With DFT (PBEsol), we obtain for IrFe2Co2Ni in P21 (2 + 2 superlattice) an average bond length from Co to its 12 closest atoms of 2.508 angstrom and an average bond length from Fe to its 12 closest atoms of 2.522 angstrom.